tetragonal Cd4SnTe5 (I4/mmm, no. 139) / r2SCAN (remark: without LO-TO splitting) / highest phonon wavenumber at q = 0 (without LO–TO splitting): 124 cm-1
tetragonal GdCoPb5 (P4/mmm, no. 123) / PBEsol (remark: without LO-TO splitting) / highest phonon wavenumber at q = 0 (without LO–TO splitting): 129 cm-1
rhombohedral Ga2In3N5 (R3m, no. 160) / PBEsol (remark: without LO-TO splitting) / highest phonon wavenumber at q = 0 (without LO–TO splitting): 682 cm-1
tetragonal Na2LiPSe4 (I-4, no. 82) / PBEsol (remark: without LO-TO splitting) / highest phonon wavenumber at q = 0 (without LO–TO splitting): 416 cm-1
Ba2BiSbO6 (Fm-3m) / r2SCAN (remark: has imaginary modes; without LO-TO splitting) / highest phonon wavenumber at q = 0 (without LO–TO splitting): 708 cm-1
tetragonal Cu2AgSb (P4/mmm, no. 123) / HSE06 (remark: without LO-TO splitting) / highest phonon wavenumber at q = 0 (without LO–TO splitting): 158 cm-1
trigonal MgZnCoF6 (P-31c, no. 163) / r2SCAN+U (remark: without LO-TO splitting) / highest phonon wavenumber at q = 0 (without LO–TO splitting): 521 cm-1
trigonal Sn3SeS5 (P3m1, no. 156), (0001) in-plane biaxial strain of +1.5% / rVV10 (remark: without LO-TO splitting) / highest phonon wavenumber at q = 0 (without LO–TO splitting): 312 cm-1